- LaLuIr4B4N2 in Cmmm, no. 65: hybrid DFT (HSE06) (remark: doubtful: the cell and its end members may not have kept one structure) mixing energy relative to LaIr2B2N and LuIr2B2N in the I4/mmm structure 6.492 meV/atom